Calculated properties

1. monoclinic As$_{2}$O$_{7}$V (P2$_{1}$): r²SCAN+U bulk over shear modulus 1.74, longitudinal sound speed 5.08 km/s, transverse sound speed 2.90 km/s, mean sound speed 3.22 km/s, Debye temperature 400 K, minimum lattice thermal conductivity 1.1 W/(m K)
2. monoclinic GaNbO$_{4}$ (0 1 0) (C2/m), GaNbO$_{4}$-terminated, with GaNbO$_{4}$ beneath, from the bulk band edges: DFT (r2SCAN) surface ionization energy 7.5 eV
3. hexagonal AlBNi$_{3}$Y (P6/mmm): DFT (r2SCAN) shear modulus 72.1 GPa, Young's modulus 188 GPa, Poisson ratio 0.30, density 6.51 g/cm³, hydrostatic bulk modulus 156 GPa, universal anisotropy index 0.31
4. monoclinic Ca$_{4}$O$_{11}$Ti$_{4}$ (Pm): r²SCAN+U mean Bader basin volume (Ca) 11.7 Å³, mean Bader basin volume (Ti) 8.8 Å³, mean Bader basin volume (O) 13.1 Å³
5. K2NiF4-type Ca$_{2}$O$_{4}$Si (I4/mmm): DFT (r2SCAN) electrons per atom (filled shells, Si 3p) 0.9, band centre from the valence band top (filled shells, Si 3p) -5.60 eV, electrons per atom (filled shells, O 2p) 5.3, band centre from the valence band top (filled shells, O 2p) -2.52 eV
6. monoclinic In$_{2}$S$_{5}$ (Cc), holes: HSE06+SOC Seebeck coefficient at 600 K (doping 1e+18 per cm³) 717 μV/K, Seebeck coefficient at 600 K (doping 1e+19 per cm³) 518 μV/K, Seebeck coefficient at 600 K (doping 1e+20 per cm³) 321 μV/K, Seebeck coefficient at 600 K (doping 1e+21 per cm³) 129 μV/K
7. monoclinic Ca$_{2}$PtZn (P2$_{1}$/m): DFT (r2SCAN) permittivity at 633 nm (ε1) -3.1, permittivity at 633 nm (ε2) 11
8. tetragonal CoNiSi$_{2}$Zr (I$\bar{4}$m2), uniaxial strain ε = -2% along [001]: DFT (r2SCAN) lowest optical phonon at the zone centre (negative if imaginary) 162.5 cm⁻¹
9. rhombohedral AlPPt$_{6}$Sr$_{2}$ (R$\bar{3}$m): DFT (r2SCAN) states at Fermi level with spin-orbit coupling 0.40 per eV per atom
10. monoclinic Na$_{2}$S$_{3}$U (C2/m): DFT (r2SCAN) states at the Fermi level 0.16 per eV per atom
11. InAs/GaAs0.125Sb0.875 on GaSb(001): HSE06+SOC electron barrier from the first layer into the second 0.710 eV, hole barrier from the first layer into the second -0.535 eV, calculated first layer's gap 0.263 eV, calculated second layer's gap 0.438 eV
12. orthorhombic La$_{3}$O$_{7}$Pt (Cmcm): DFT (r2SCAN) mean on site force constant (La) 171 N/m, mean on site force constant (Pt) 619 N/m, mean on site force constant (O) 146 N/m